{"compound": "orthorhombic Co2Fe3Zr", "space_group": "Imm2", "method": "EAM (force field)", "ΘD (elastic) [K]": 445.3}